Ca$_2$Si$_3$Zn$_2$ (Cmcm) was studied in r²SCAN, where its heat of formation equals -0.4 eV per atom.